Calculated properties

1. monoclinic HfO2, (Ba(Hf)–Ba(Hf)) defect complex: DFT-HSE06 metastable (0/1-) defect level above the top of the valence band 2.29 eV, metastable (0/1-) defect level below the bottom of the conduction band 3.39 eV, metastable (3-/4-) defect level above the top of the valence band 1.81 eV, metastable (3-/4-) defect level below the bottom of the conduction band 3.88 eV
2. baddeleyite (ZrO2), (Cl(O)–Si(Zr)) defect complex: DFT-HSE06 (remark: Cl_O–Si_Zr(+5) can rearrange into a lower defect; Cl_O–Si_Zr(+5) may not be converged; the host may rearrange around Cl_O–Si_Zr(+5)) metastable (5+/4+) defect level above the top of the valence band 0.30 eV, metastable (5+/4+) defect level below the bottom of the conduction band 4.91 eV
3. GaN, (O(N)–V(N)) defect complex: DFT-r2SCAN metastable (4+/3+) defect level above the top of the valence band -0.50 eV
4. InGaZnO4 in P2/m, (Hf(In)–V(Zn)) defect complex, ordered arrangement of the alloy atoms: DFT-HSE06 metastable (0/1-) defect level above the top of the valence band 0.86 eV, metastable (0/1-) defect level below the bottom of the conduction band 2.12 eV